Calculated properties

At the r2SCAN+D3(BJ) level, the point defect Al(Ag) in silver arsenate (P-43n, No. 218) (16.7% Al substitution) (remark: doubtful: the average over energy may be far from the value at the Fermi level itself, and can even change the other way) shows a D(E) averaged from about 0.4 eV below to about 0.4 eV above EF of 0.266 states/eV per atom.

At the DFT (PBEsol) level, the point defect Ca(Gd) in Mg3Gd (Fm-3m, No. 225) (1-in-8 replacement) (remark: not the ground state; doubtful) shows a D(E) averaged from about 0.4 eV below to about 0.4 eV above EF of 1.239 states/eV per atom.

At the HSE06 hybrid DFT level, Mg4Pd3Cu (Cmmm) shows a D(E) averaged from about 0.4 eV below to about 0.4 eV above EF of 0.296 states/eV per atom.

At the optPBE-vdW level, the neutral point defect Va(Ge) (next to 4 Ni, 4 Pd and 1 Si) in PdNi2Ge2Si (P4mm, No. 99) (cell size N_atoms = 24) shows a D(E) averaged from about 0.4 eV below to about 0.4 eV above EF of 0.499 states/eV per atom.

At the r2SCAN+D3(BJ) level, Zr4S2Se5Te (P3m1, No. 156) shows a D(E) averaged from about 0.4 eV below to about 0.4 eV above EF of 0.203 states/eV per atom.

According to r2SCAN meta-GGA, the point defect Ge(Sb) in Au2In2SnSb (P-4m2, No. 115) (1-in-4 replacement) has a D(E) averaged from about 0.4 eV below to about 0.4 eV above EF of 0.389 states/eV per atom.

According to DFT (PBEsol), Hf3Rh4In (R-3m, No. 166) has a D(E) averaged from about 0.4 eV below to about 0.4 eV above EF of 0.709 states/eV per atom.

At the HSE06 hybrid DFT level, TiTaIr2Co4 (P4mm, No. 99) shows a D(E) averaged from about 0.4 eV below to about 0.4 eV above EF of 0.304 states/eV per atom.